1. NbV2P in Cmcm, -2% biaxial strain in the (001) plane: PBEsol+DMFT electronic heat capacity coefficient γ 5.620 mJ/(mol K²)
2. orthorhombic B4NiTi in Cmmm, No. 65: PBEsol+DMFT electronic heat capacity coefficient γ 3.546 mJ/(mol K²)
3. tetragonal Pt3Sn4Sr2Zn in P-4m2, No. 115: r2SCAN energy above hull 23 meV/atom, cohesive energy 4.27 eV/atom, states at Fermi level 0.39 per eV per atom, unenhanced Sommerfeld coefficient 9.3 mJ/(mol K²), density 9.28 g/cm³, formation energy with spin-orbit coupling -0.734 eV/atom
4. tetragonal Co3CuNi2 in P4/mmm, No. 123: PBEsol+DMFT electronic heat capacity coefficient γ 114.06 mJ/(mol K²)